Calculated properties

formula; space group; system; theory; remark; result
monoclinic USb2O6; C2/m, No. 12; -; r²SCAN+rVV10; -; bulk modulus 49 GPa
Fe3Pt2Ni5; P4/mmm; -; PBEsol+DMFT; -; "largest lasting moment of a d shell in the paramagnet 2.390 μB; largest instantaneous moment of a d shell 2.691 μB"
rhombohedral H4GeNI3; R3, No. 146; -; r²SCAN+rVV10; doubtful: it relaxed to a cell whose proportions differ from the given one's by over 8%; formation energy -0.54 eV/atom
tetragonal VPt; P4/mmm, No. 123; -; DFT (r2SCAN); -; states at the Fermi level 0.64 per eV per atom
Mo2SeS3; P-6m2; -; r²SCAN+rVV10 and r²SCAN; -; "strongest infrared line 294 cm-1; strongest infrared line's intensity 49.5 km/mol; total infrared intensity 118 km/mol; highest polar longitudinal frequency 468 cm-1"
BaHgAsH; P4/nmm; -1.5% biaxial strain in the (001) plane, other dimensions held; DFT (r2SCAN); -; lowest optical phonon at the zone centre (negative if imaginary) 11.44 cm⁻¹
monoclinic Ti2CoIrSb2; Pm, No. 6; -; DFT (r2SCAN); -; "electron mass (along a) 1.7 m_e; electron mass (along b) 2.6 m_e"
tetragonal HfNi2Si2; I4/mmm, No. 139; bismuth replacing nickel (BiNi), dopant: Bi, 10%; DFT (r2SCAN); -; density of states within about 0.4 eV of the Fermi level 0.391 states/eV per atom
orthorhombic Ga5As3Se3; Pmm2, No. 25; arsenic-site vacancy (VAs), 2g site at (0, 0.17, 0.76); r²SCAN+rVV10 with HSE06 band edges; further charges may be stable; "unpaired electrons (charge +1) 0.00; unpaired electrons (charge -1) 0.00; unpaired electrons (charge -2) 1; unpaired electrons (charge -3) 0.00"
monoclinic Tl2InTaCl8; P2/m, No. 10; -; r²SCAN+rVV10; -; "hole mass (along b) 0.23 m_e; hole mass (at 14° from [101]) 3.0 m_e; hole mass (at 21° from the normal to the bc plane) 22 m_e"
Nb6AuIn; Pm-3; -; DFT (r2SCAN); -; "electrons per atom (filled shells, Nb 4d) 4.3; band centre from the Fermi level (filled shells, Nb 4d) -1.89 eV; electrons per atom (filled shells, Au 5d) 9.4; band centre from the Fermi level (filled shells, Au 5d) -5.65 eV; electrons per atom (filled shells, In 5s) 1.0; band centre from the Fermi level (filled shells, In 5s) -6.71 eV"
tetragonal Ga2AlNAs2; I-4m2, No. 119; -; DFT (PBEsol); -; "elastic constant C44 54.79 GPa; Poisson's ratio (Hill average) 0.281; Vickers hardness (empirical estimate) 7.001 GPa; longitudinal speed of sound in a polycrystal 5.539 km/s; transverse speed of sound in a polycrystal 3.055 km/s; elastic Debye temperature 383.9 K"
Ba3MnRu2O9; P-3m1; -; r²SCAN+SOC; -; "magnetic anisotropy constant 0.51 MJ/m³; magnetic anisotropy energy 0.21 meV per magnetic atom"
monoclinic Ba2NiIr3O12; C2/m, No. 12; -; r²SCAN+U; -; "nearest neighbours (Ni–O) 1.85 Å; nearest neighbours (Ir–O) 1.87 Å; nearest neighbours (Ba–O) 2.80 Å"
monoclinic LaGaSe2; C2, No. 5; -; r²SCAN+rVV10; -; "electrons per atom (filled shells, La 5d) 1.9; electrons per atom (filled shells, La 4f) 0.2; band centre from the valence band top (filled shells, La 4f) -1.79 eV; electrons per atom (filled shells, Ga 4s) 1.4; band centre from the valence band top (filled shells, Ga 4s) -4.93 eV; electrons per atom (filled shells, Ga 4p) 1.5"
orthorhombic LaCu2AlS4; I222, No. 23; -; DFT (r2SCAN); -; mean electron effective mass 0.96 m_e
monoclinic C17H18O3; Cc, No. 9; -; r²SCAN+rVV10; -; "mean Bader basin volume (C) 9.8 Å³; mean Bader basin volume (H) 6.4 Å³; mean Bader basin volume (O) 14.2 Å³"
triclinic C13H14Cl2N2O2RuS; P-1, No. 2; -; r²SCAN+rVV10; -; "energy above hull 301 meV/atom; cohesive energy 4.76 eV/atom; density 1.85 g/cm³"
monoclinic Sr2Ge3O8; C2/m, No. 12; vanadium replacing germanium, 4h position, fractional coordinates 0, 0.26, 0.5; r²SCAN with HSE06 band edges; -; emission width at 300 K (electron capture at charge +1) 0.66 eV
monoclinic C14H12N4O4; Pc, No. 7; -; r²SCAN+rVV10; -; "energy above hull 318 meV/atom; cohesive energy 5.05 eV/atom; density 1.49 g/cm³"
monoclinic Ba3Al2O6; P21/c, No. 14; spin-paired calculation; DFT (r2SCAN); -; "density 5.21 g/cm³; cohesive energy 5.86 eV/atom"
trigonal Ni11O12; P-3m1, No. 164; -; r²SCAN+U; -; formation energy -1.15 eV/atom
NbRh3 deposited on 4H-SiC(0001); -; -; r²SCAN with HSE06 band edges; this method failed its lab check; "electron barrier 1.54 eV; hole barrier 1.60 eV"
monoclinic Ba2Sc2(B2O5)(BO3)2; C2/c, No. 15; nitrogen replacing oxygen (NO), 4e site, x = 0, y = 0.58, z = 0.25, in the growth limit that most favours the defect; r²SCAN with HSE06 band edges; -; "formation energy with Fermi level at valence band top (charge +1) 1.72 eV; formation energy with Fermi level at valence band top (charge 0) 2.26 eV; formation energy with Fermi level at valence band top (charge -1) 4.38 eV"